Computed values

rhombohedral CuFe<sub>2</sub>Rh<sub>3</sub>S<sub>8</sub> (R3m) by r²SCAN → vibrational free energy at 50 K 44 meV per atom, vibrational free energy at 100 K 42 meV per atom, vibrational free energy at 200 K 30 meV per atom, vibrational free energy at 298 K 8 meV per atom, vibrational free energy at 600 K -99 meV per atom, vibrational free energy at 1000 K -300 meV per atom
orthorhombic GaCl<sub>2</sub> (Pnna) by r2SCAN+rVV10 → vibrational free energy at 50 K 26 meV per atom, vibrational free energy at 100 K 19 meV per atom, vibrational free energy at 200 K -8 meV per atom, vibrational free energy at 298 K -46 meV per atom, vibrational free energy at 600 K -205 meV per atom, vibrational free energy at 1000 K -475 meV per atom
orthorhombic CaAgF<sub>3</sub> (Pnma) by r²SCAN → vibrational free energy at 50 K 36 meV per atom, vibrational free energy at 100 K 32 meV per atom, vibrational free energy at 200 K 13 meV per atom, vibrational free energy at 298 K -17 meV per atom, vibrational free energy at 600 K -148 meV per atom, vibrational free energy at 1000 K -381 meV per atom
trigonal V<sub>6</sub>C<sub>5</sub> by r²SCAN → vibrational free energy at 50 K 85 meV per atom, vibrational free energy at 100 K 84 meV per atom, vibrational free energy at 200 K 80 meV per atom, vibrational free energy at 298 K 69 meV per atom, vibrational free energy at 600 K 5 meV per atom, vibrational free energy at 1000 K -133 meV per atom
MgNi3F8 (R-3m) by r2SCAN+U+rVV10 → vibrational free energy at 50 K 57 meV per atom, vibrational free energy at 100 K 55 meV per atom, vibrational free energy at 200 K 46 meV per atom, vibrational free energy at 298 K 29 meV per atom, vibrational free energy at 600 K -62 meV per atom, vibrational free energy at 1000 K -240 meV per atom
Na2PtF6 (P321) by r²SCAN → vibrational free energy at 50 K 51 meV per atom, vibrational free energy at 100 K 48 meV per atom, vibrational free energy at 200 K 33 meV per atom, vibrational free energy at 298 K 10 meV per atom, vibrational free energy at 600 K -100 meV per atom, vibrational free energy at 1000 K -303 meV per atom
orthorhombic Ba<sub>2</sub>HfOS<sub>3</sub> (Immm) by r²SCAN → vibrational free energy at 50 K 33 meV per atom, vibrational free energy at 100 K 29 meV per atom, vibrational free energy at 200 K 9 meV per atom, vibrational free energy at 298 K -21 meV per atom, vibrational free energy at 600 K -157 meV per atom, vibrational free energy at 1000 K -395 meV per atom
monoclinic Na<sub>4</sub>PbGe<sub>2</sub>S<sub>6</sub> (C2) by r²SCAN → vibrational free energy at 50 K 32 meV per atom, vibrational free energy at 100 K 28 meV per atom, vibrational free energy at 298 K -22 meV per atom, vibrational free energy at 600 K -157 meV per atom, vibrational free energy at 1000 K -395 meV per atom
monoclinic Ni<sub>5</sub>O<sub>6</sub> (C2/m) by r2SCAN+U → vibrational free energy at 50 K 66 meV per atom, vibrational free energy at 100 K 65 meV per atom, vibrational free energy at 200 K 58 meV per atom, vibrational free energy at 298 K 44 meV per atom, vibrational free energy at 600 K -36 meV per atom, vibrational free energy at 1000 K -197 meV per atom
rhombohedral NaMg<sub>3</sub>Al<sub>6</sub>Si<sub>6</sub>O<sub>18</sub>(BO<sub>3</sub>)<sub>3</sub>(OH)<sub>4</sub> (R3m) by r²SCAN → vibrational free energy at 50 K 115 meV per atom, vibrational free energy at 100 K 115 meV per atom, vibrational free energy at 200 K 110 meV per atom, vibrational free energy at 298 K 101 meV per atom, vibrational free energy at 600 K 43 meV per atom, vibrational free energy at 1000 K -83 meV per atom
monoclinic ZnZrNb<sub>2</sub>O<sub>8</sub> (P2) by r²SCAN → vibrational free energy at 50 K 67 meV per atom, vibrational free energy at 100 K 66 meV per atom, vibrational free energy at 200 K 57 meV per atom, vibrational free energy at 298 K 41 meV per atom, vibrational free energy at 600 K -45 meV per atom, vibrational free energy at 1000 K -213 meV per atom
MnGa2Te3S (P1) by r2SCAN+rVV10 → vibrational free energy at 50 K 27 meV per atom, vibrational free energy at 100 K 21 meV per atom, vibrational free energy at 200 K -3 meV per atom, vibrational free energy at 298 K -38 meV per atom, vibrational free energy at 600 K -188 meV per atom, vibrational free energy at 1000 K -446 meV per atom
trigonal Zr<sub>6</sub>O (P-31m) by r²SCAN → vibrational free energy at 50 K 34 meV per atom, vibrational free energy at 100 K 31 meV per atom, vibrational free energy at 200 K 13 meV per atom, vibrational free energy at 298 K -15 meV per atom, vibrational free energy at 600 K -144 meV per atom, vibrational free energy at 1000 K -373 meV per atom
monoclinic AgIn(SO<sub>4</sub>)<sub>2</sub> (C2/m) by r²SCAN → vibrational free energy at 50 K 87 meV per atom, vibrational free energy at 100 K 84 meV per atom, vibrational free energy at 200 K 72 meV per atom, vibrational free energy at 298 K 53 meV per atom, vibrational free energy at 600 K -36 meV per atom, vibrational free energy at 1000 K -206 meV per atom
triclinic C<sub>5</sub>H<sub>7</sub>CdCl<sub>2</sub>N<sub>3</sub>O<sub>3</sub> (P-1) by r2SCAN+rVV10 → vibrational free energy at 50 K 178 meV per atom, vibrational free energy at 100 K 177 meV per atom, vibrational free energy at 200 K 168 meV per atom, vibrational free energy at 298 K 156 meV per atom, vibrational free energy at 600 K 93 meV per atom, vibrational free energy at 1000 K -30 meV per atom
hexagonal Gd<sub>2</sub>OSeF<sub>2</sub> (P6<sub>3</sub>/m) by r²SCAN → vibrational free energy at 50 K 42 meV per atom, vibrational free energy at 100 K 40 meV per atom, vibrational free energy at 200 K 25 meV per atom, vibrational free energy at 298 K 1 meV per atom, vibrational free energy at 600 K -114 meV per atom, vibrational free energy at 1000 K -325 meV per atom
monoclinic Sr<sub>3</sub>NiScO<sub>6</sub> (C2/c) by r2SCAN+U → vibrational free energy at 50 K 56 meV per atom, vibrational free energy at 100 K 55 meV per atom, vibrational free energy at 200 K 45 meV per atom, vibrational free energy at 298 K 27 meV per atom, vibrational free energy at 600 K -67 meV per atom, vibrational free energy at 1000 K -248 meV per atom
Na2AuSb (Cmcm) by r2SCAN+rVV10 → vibrational free energy at 50 K 19 meV per atom, vibrational free energy at 100 K 12 meV per atom, vibrational free energy at 200 K -17 meV per atom, vibrational free energy at 298 K -58 meV per atom, vibrational free energy at 600 K -227 meV per atom, vibrational free energy at 1000 K -511 meV per atom
spinel CdCr2O4 (Fd-3m) by r2SCAN+U → vibrational free energy at 50 K 72 meV per atom, vibrational free energy at 100 K 70 meV per atom, vibrational free energy at 200 K 63 meV per atom, vibrational free energy at 298 K 49 meV per atom, vibrational free energy at 600 K -28 meV per atom, vibrational free energy at 1000 K -186 meV per atom
kesterite Ag<sub>2</sub>ZnGeSe<sub>4</sub> by r²SCAN → vibrational free energy at 50 K 23 meV per atom, vibrational free energy at 100 K 16 meV per atom, vibrational free energy at 200 K -10 meV per atom, vibrational free energy at 298 K -48 meV per atom, vibrational free energy at 600 K -208 meV per atom, vibrational free energy at 1000 K -480 meV per atom
hexagonal K<sub>2</sub>Mn<sub>3</sub>V<sub>2</sub>O<sub>8</sub>(CO<sub>3</sub>) (P6<sub>3</sub>/m) by r2SCAN+U → vibrational free energy at 50 K 73 meV per atom, vibrational free energy at 100 K 71 meV per atom, vibrational free energy at 200 K 61 meV per atom, vibrational free energy at 298 K 42 meV per atom, vibrational free energy at 600 K -48 meV per atom, vibrational free energy at 1000 K -222 meV per atom
trigonal LaCoSeO<sub>6</sub> (P312) by r2SCAN+U → vibrational free energy at 50 K 76 meV per atom, vibrational free energy at 100 K 75 meV per atom, vibrational free energy at 200 K 67 meV per atom, vibrational free energy at 298 K 53 meV per atom, vibrational free energy at 600 K -23 meV per atom, vibrational free energy at 1000 K -179 meV per atom
rhombohedral NaTmS<sub>2</sub> (R-3m) by r²SCAN → vibrational free energy at 50 K 33 meV per atom, vibrational free energy at 100 K 30 meV per atom, vibrational free energy at 200 K 13 meV per atom, vibrational free energy at 298 K -15 meV per atom, vibrational free energy at 600 K -142 meV per atom, vibrational free energy at 1000 K -371 meV per atom
tetragonal Ca<sub>4</sub>GeSe<sub>5</sub> (I4) by r2SCAN+rVV10 → vibrational free energy at 50 K 26 meV per atom, vibrational free energy at 100 K 22 meV per atom, vibrational free energy at 200 K 0.0 meV per atom, vibrational free energy at 298 K -33 meV per atom, vibrational free energy at 600 K -177 meV per atom, vibrational free energy at 1000 K -427 meV per atom
Ac2GeCl2 (P-3m1) by r2SCAN+rVV10 → vibrational free energy at 50 K 22 meV per atom, vibrational free energy at 100 K 16 meV per atom, vibrational free energy at 200 K -10 meV per atom, vibrational free energy at 298 K -48 meV per atom, vibrational free energy at 600 K -206 meV per atom, vibrational free energy at 1000 K -476 meV per atom
alpha-Hf<sub>2</sub>O(PO<sub>4</sub>)<sub>2</sub> by r²SCAN → vibrational free energy at 50 K 90 meV per atom, vibrational free energy at 100 K 88 meV per atom, vibrational free energy at 200 K 80 meV per atom, vibrational free energy at 298 K 66 meV per atom, vibrational free energy at 600 K -10 meV per atom, vibrational free energy at 1000 K -161 meV per atom
trigonal Mg<sub>2</sub>Al<sub>2</sub>Te<sub>2</sub>Se<sub>3</sub> (P-3m1) by r2SCAN+rVV10 → vibrational free energy at 50 K 32 meV per atom, vibrational free energy at 100 K 28 meV per atom, vibrational free energy at 200 K 7 meV per atom, vibrational free energy at 298 K -24 meV per atom, vibrational free energy at 600 K -161 meV per atom, vibrational free energy at 1000 K -402 meV per atom
orthorhombic Al<sub>2</sub>SnO<sub>4</sub>F<sub>2</sub> (Pnma) by r²SCAN → vibrational free energy at 50 K 78 meV per atom, vibrational free energy at 100 K 77 meV per atom, vibrational free energy at 200 K 70 meV per atom, vibrational free energy at 298 K 58 meV per atom, vibrational free energy at 600 K -16 meV per atom, vibrational free energy at 1000 K -167 meV per atom
Cu2TiSe3 (C2/m) by r²SCAN → vibrational free energy at 50 K 29 meV per atom, vibrational free energy at 100 K 25 meV per atom, vibrational free energy at 200 K 5 meV per atom, vibrational free energy at 298 K -25 meV per atom, vibrational free energy at 600 K -163 meV per atom, vibrational free energy at 1000 K -405 meV per atom
rhombohedral CsUF<sub>6</sub> (R-3) by r2SCAN+U → vibrational free energy at 50 K 38 meV per atom, vibrational free energy at 100 K 32 meV per atom, vibrational free energy at 200 K 9 meV per atom, vibrational free energy at 298 K -23 meV per atom, vibrational free energy at 600 K -163 meV per atom, vibrational free energy at 1000 K -408 meV per atom
trigonal CaTiTeO<sub>6</sub> (P312) by r²SCAN → vibrational free energy at 50 K 73 meV per atom, vibrational free energy at 100 K 71 meV per atom, vibrational free energy at 200 K 64 meV per atom, vibrational free energy at 298 K 49 meV per atom, vibrational free energy at 600 K -30 meV per atom, vibrational free energy at 1000 K -190 meV per atom
tetragonal Mg<sub>14</sub>CoVO<sub>16</sub> (P4/mmm) by r2SCAN+U → vibrational free energy at 50 K 73 meV per atom, vibrational free energy at 100 K 72 meV per atom, vibrational free energy at 200 K 68 meV per atom, vibrational free energy at 298 K 57 meV per atom, vibrational free energy at 600 K -13 meV per atom, vibrational free energy at 1000 K -160 meV per atom